{"compound": "YSc2N3", "space_group": "P-3m1", "system": "interstitial Cu", "method": "the study of a defect (r2SCAN, against HSE06's band edges)", "defect formation energy for a midgap Fermi level, minimized over the allowed atomic chemical potentials [eV]": 3.82, "interstitial E_f at E_F = E_g/2 (elemental chemical potential) [eV]": 3.82}
{"compound": "LiRhSeS", "space_group": "R3m", "system": "interstitial H (H_i)", "method": "the study of a defect (r2SCAN, against HSE06's band edges)", "defect formation energy for a midgap Fermi level, minimized over the allowed atomic chemical potentials [eV]": 1.30}